Formula & Space group & Theory & Remark & Result \\
\hline
Cu6TiY2 & P6/mmm & MACE-MPA-0 (machine-learned potential) & - & cell volume 152.7 Å³; number of atoms in the cell 9 \\
Br4Cl2MnTl2 & I4/mmm & DFT-LDA & - & cell volume 448.6 Å³; number of atoms in the cell 18; volume per atom 24.92 Å³ \\
Cl8Ge2Ti & C2/m & DFT-LDA & - & cell volume 519.5 Å³; number of formula units Z 2; volume per atom 23.61 Å³ \\
CdHg3O4 & Pm & BEEF-vdW & - & cell volume (8 atoms) 135.7 Å³; volume per atom 16.96 Å³ \\
Lu2Mo3O12 (lutetium molybdate) & C2/c & r²SCAN & - & cell volume (68 atoms) 876.5 Å³; volume per atom 12.89 Å³ \\
PtTe2 & P-3m1 & GGA-PBE & - & cell volume 77.66 Å³; number of atoms in the cell 3 \\
Sc8BiSb3S4 & Fmm2 & r²SCAN & - & cell volume 1413 Å³; number of formula units Z 4 \\
B1 potassium chloride & - & SevenNet-0 (machine-learned potential) & - & cell volume 258.7 Å³; number of formula units Z 4 \\
fcc antimony & - & PET-OMat-S (machine-learned potential) & - & cell volume (4 atoms) 109.6 Å³ \\
Au3Mg2 & P-3m1 & EAM (force field) & doubtful: it relaxed to a cell whose proportions differ from the given one's by over 8% & cell volume (Z = 1) 107.4 Å³; volume per atom 21.48 Å³ \\
MgMn4S3Se2 & R3m & HSE & not the ground state & cell volume (hexagonal axes) 726.2 Å³; number of formula units Z 3 \\
MnSi & Pm-3m & GGA-PBEsol & - & cell volume (2 atoms) 21.21 Å³ \\
antiperovskite tetracobalt nitride & - & MACE-MPA-0 (machine-learned potential) & - & cell volume (Z = 1) 50.37 Å³; volume per atom 10.07 Å³ \\
AgCrTiS4 & I212121 & r²SCAN & - & cell volume 538.4 Å³; number of atoms in the cell 28 \\
Ga (gallium) & R-3m & HSE12s & - & cell volume (hexagonal axes) 165.9 Å³; number of atoms in the cell 9 \\
potassium-intercalated graphite (KC8) & - & GGA-PBE & - & cell volume 922.8 Å³; number of formula units Z 8 \\
CuHfIr & Cmcm & HISS & - & cell volume (Z = 4) 193.1 Å³ \\
NaN3 & C2/m & vdW-DF-cx & - & cell volume 117.3 Å³; number of formula units Z 2 \\
fcc sodium & - & r2SCAN+SOC & - & cell volume (4 atoms) 150.8 Å³ \\
Ru3V2Zn & P4/mmm & AM05 & - & cell volume (6 atoms) 78.67 Å³; volume per atom 13.11 Å³ \\
CoNi2Rh9 & P4/mmm & r²SCAN & - & cell volume (12 atoms) 158.2 Å³ \\
BaO6PbSi2 & Cmcm & r²SCAN & - & cell volume 626.8 Å³; number of atoms in the cell 40 \\
HfLi2Pb2Rh2Ti & P-4m2 & GGA-PBEsol & - & cell volume 130.2 Å³; number of formula units Z 1; volume per atom 16.28 Å³ \\
CrFeSi2 & P21 & r²SCAN & - & cell volume 92.80 Å³; number of formula units Z 2 \\